DFT results

At the r2SCAN level, FeNi2Pt9 (P4/mmm) shows a site moments (Fe) of 3.54 μB and a site moments (Ni) of 0.99 μB.